First-principles data

D023 MnPd3
functional: r2SCAN
unit-cell volume: 237.8 Å³
number of atoms in the cell: 16

orthorhombic tridymite (silica) (space group C222_1)
functional: r2SCAN
unit cell volume: 357.1 Å³
number of formula units Z: 8